{"formula": "Rb2Li3GaO4", "sg": "Ibam", "xc": "r²SCAN", "mean Bader charge on rubidium atoms [e]": 0.83, "mean Bader charge on lithium atoms [e]": 0.88, "mean Bader charge on gallium atoms [e]": 1.75, "mean Bader charge on oxygen atoms [e]": -1.51}
{"formula": "Sr4Ce3NpN8", "sg": "R-3m", "xc": "r²SCAN", "mean Bader charge on strontium atoms [e]": 1.43, "mean Bader charge on cerium atoms [e]": 1.98, "mean Bader charge on neptunium atoms [e]": 2.11, "mean Bader charge on nitrogen atoms [e]": -1.72}
{"formula": "CoAl2O4", "sg": "P3m1", "xc": "r2SCAN+U", "mean Bader charge on cobalt atoms [e]": 1.36, "mean Bader charge on aluminum atoms [e]": 2.58, "mean Bader charge on oxygen atoms [e]": -1.63}
{"formula": "ZnBeS2", "sg": "I-42d", "xc": "r²SCAN", "mean Bader charge on zinc atoms [e]": 0.96, "mean Bader charge on beryllium atoms [e]": 1.68, "mean Bader charge on sulfur atoms [e]": -1.32}
{"formula": "Ag3Hg2In3Te8", "sg": "P-4", "xc": "r2SCAN+rVV10", "mean Bader charge on silver atoms [e]": 0.14, "mean Bader charge on mercury atoms [e]": 0.17, "mean Bader charge on indium atoms [e]": 0.83, "mean Bader charge on tellurium atoms [e]": -0.41}
{"formula": "Ca8CuZn2", "sg": "C2/m", "xc": "r²SCAN", "mean Bader charge on calcium atoms [e]": 1.11, "mean Bader charge on copper atoms [e]": -3.07, "mean Bader charge on zinc atoms [e]": -2.92}
{"formula": "Mo6Mn6P7", "sg": "P-6", "xc": "r²SCAN", "mean Bader charge on molybdenum atoms [e]": 0.68, "mean Bader charge on manganese atoms [e]": 0.68, "mean Bader charge on phosphorus atoms [e]": -1.16}
{"formula": "C10H12ClNO", "sg": "P-1", "xc": "r2SCAN+rVV10", "mean Bader charge on carbon atoms [e]": 0.18, "mean Bader charge on hydrogen atoms [e]": 0.09, "mean Bader charge on oxygen atoms [e]": -1.26, "mean Bader charge on nitrogen atoms [e]": -1.35, "mean Bader charge on chlorine atoms [e]": -0.28}